Simulation summary

a learned potential, harmonic, on a structure that the potential relaxed and DFT didn't gives Ag$_{2}$HgGeSeS$_{3}$ in Cm a MLIP ratio of the top to the bottom of the first phonon gap (1 if gapless) of 1.13, a zero-point vibrational energy (ZPVE) from a machine-learning interatomic potential of 31.6 meV/atom and a S$_{vib}$ (298 K, MLIP) of 317.6 J/(mol K). a learned potential, harmonic, on a structure that the potential relaxed and DFT didn't predicts that Ca$_{4}$MnO$_{5}$ in I4/m has a MLIP ratio of the top to the bottom of the first phonon gap (1 if gapless) of 1, a zero-point vibrational energy (ZPVE) from a machine-learning interatomic potential of 55.3 meV/atom and a S$_{vib}$ (298 K, MLIP) of 203 J/(mol K). a learned potential, harmonic, on a structure that the potential relaxed and DFT didn't predicts that Ti$_{3}$Os$_{2}$Zn in P4/mmm (element: Ti) has a MLIP ratio of the top to the bottom of the first phonon gap (1 if gapless) of 1.15, a zero-point vibrational energy (ZPVE) from a machine-learning interatomic potential of 38.2 meV/atom, a S$_{vib}$ (298 K, MLIP) of 169.8 J/(mol K), an average vibrational frequency of Ti from a machine-learning potential of 259 cm-1 and an rms displacement of Ti along one axis at 298 K from a machine-learned potential of 0.060 Å. a learned potential, harmonic, on a structure that the potential relaxed and DFT didn't gives LuYO$_{2}$(O$_{2}$) in Cm a MLIP ratio of the top to the bottom of the first phonon gap (1 if gapless) of 1.52, a zero-point vibrational energy (ZPVE) from a machine-learning interatomic potential of 65.7 meV/atom and a S$_{vib}$ (298 K, MLIP) of 114.6 J/(mol K). a learned potential, harmonic, on a structure that the potential relaxed and DFT didn't gives Na3Sr2NbO6 in Fddd a MLIP ratio of the top to the bottom of the first phonon gap (1 if gapless) of 1.04, a zero-point vibrational energy (ZPVE) from a machine-learning interatomic potential of 53.9 meV/atom and a S$_{vib}$ (298 K, MLIP) of 271 J/(mol K). a learned potential, harmonic, on a structure that the potential relaxed and DFT didn't predicts that Sr$_{2}$Cu$_{2}$HfS$_{5}$ in C2/m has a MLIP ratio of the top to the bottom of the first phonon gap (1 if gapless) of 1, a zero-point vibrational energy (ZPVE) from a machine-learning interatomic potential of 33.7 meV/atom and a S$_{vib}$ (298 K, MLIP) of 334 J/(mol K). PET-MAD, harmonic, on a structure that the potential relaxed and DFT didn't predicts that SrAgAl in Pmma has a MLIP ratio of the top to the bottom of the first phonon gap (1 if gapless) of 1.07, a zero-point vibrational energy (ZPVE) from a machine-learning interatomic potential of 23.3 meV/atom and a S$_{vib}$ (298 K, MLIP) of 122.7 J/(mol K). PET-MAD, harmonic, on a structure that the potential relaxed and DFT didn't gives Ag$_{2}$HfO$_{3}$ in P6$_{3}$ a MLIP ratio of the top to the bottom of the first phonon gap (1 if gapless) of 1.06, a zero-point vibrational energy (ZPVE) from a machine-learning interatomic potential of 51.6 meV/atom and a S$_{vib}$ (298 K, MLIP) of 175.8 J/(mol K). a learned potential, harmonic, on a structure that the potential relaxed and DFT didn't predicts that Hg$_{3}$Cd$_{8}$MnTe$_{12}$ in P1 (element: Mn) has a MLIP ratio of the top to the bottom of the first phonon gap (1 if gapless) of 1.15, a zero-point vibrational energy (ZPVE) from a machine-learning interatomic potential of 19.0 meV/atom, a S$_{vib}$ (298 K, MLIP) of 1150 J/(mol K), an average vibrational frequency of Mn from a machine-learning potential of 154 cm-1 and an rms displacement of Mn along one axis at 298 K from a machine-learned potential of 0.145 Å. PET-OMat, harmonic, on a structure that the potential relaxed and DFT didn't predicts that Y$_{2}$RuO$_{5}$ in C2/m has a MLIP ratio of the top to the bottom of the first phonon gap (1 if gapless) of 1, a zero-point vibrational energy (ZPVE) from a machine-learning interatomic potential of 60.1 meV/atom and a S$_{vib}$ (298 K, MLIP) of 159.2 J/(mol K). PET-OMat, harmonic, on a structure that the potential relaxed and DFT didn't gives LiGdHfO$_{4}$ in Pnnm a MLIP ratio of the top to the bottom of the first phonon gap (1 if gapless) of 1, a zero-point vibrational energy (ZPVE) from a machine-learning interatomic potential of 61.4 meV/atom and a S$_{vib}$ (298 K, MLIP) of 145.6 J/(mol K). PET-MAD, harmonic, on a structure that the potential relaxed and DFT didn't predicts that ScRhCu$_{2}$ in P3 has a MLIP ratio of the top to the bottom of the first phonon gap (1 if gapless) of 1, a zero-point vibrational energy (ZPVE) from a machine-learning interatomic potential of 31.4 meV/atom and a S$_{vib}$ (298 K, MLIP) of 129.6 J/(mol K).